DFT results

Formula; Space group; Theory; Result; lab value
Li5NS; P4/mmm, tetragonal; DD-r²SCANH; calculated energy gap 3.31 eV; -
InBr2; I41/a, tetragonal; r²SCAN; atomic volume 36.0 Å^3/atom; -
CaSnN2; R-3m, rhombohedral; GGA-PBE; "crystal density 5.78 g/cm3; decomposition energy (negative if stable) 9 meV per atom; atomization energy per atom 4.31 eV atom⁻¹"; -
vacancy-ordered double perovskite Rb2PtCl6; Fm-3m; GGA-PBEsol; E_f -1.31 eV atom⁻¹; formation enthalpy = -1245.6 kJ/mol (298 K)
LiCuP2N4; I-4; r²SCAN; atomic volume 9.4 Å^3/atom; -
KTl2; Fd-3m; r²SCAN; E_f -0.12 eV atom⁻¹; -
NbVC; P3m1; r²SCAN; E_f -0.55 eV atom⁻¹; -
KGaAs; P4/nmm, tetragonal; r²SCAN, from the optical spectrum; plasma frequency ωp of the free electrons 4.71 eV; -